PBEsol gives ordered Mg0.75Cd0.25O (Pmmm, orthorhombic) a lowest optical phonon at the zone centre (negative if imaginary) of 115.2 cm⁻¹, a mean linear thermal expansion coefficient at 300 K of 12.15 10⁻⁶/K, a mean Grüneisen parameter at 300 K of 1.770, a heat capacity at constant pressure at 300 K of 40.92 J/(mol K) and an entropy at 298.15 K of 37.40 J/(mol K).
r²SCAN+rVV10 gives amorphous Ge18Se82 (remark: a learned potential made the glass) a vibrational entropy at 300 K of 5.03 k_B per atom and a zero-point energy of 26.9 meV/atom.
r2SCAN predicts that Ag5Al7 (Pmm2, orthorhombic) has an energy above hull of 33 meV/atom, a cohesive energy of 3.29 eV/atom, a states at Fermi level of 0.31 per eV per atom, an unenhanced Sommerfeld coefficient of 8.8 mJ/(mol K²) and a density of 6.15 g/cm³.
r2SCAN predicts that Tl3AlCr2Se6 (C2/m, monoclinic) has an energy above hull of 36 meV/atom, a cohesive energy of 3.41 eV/atom, a states at Fermi level of 0.04 per eV per atom, an unenhanced Sommerfeld coefficient of 1.2 mJ/(mol K²), a density of 7.10 g/cm³ and a formation energy with spin-orbit coupling of -0.711 eV/atom.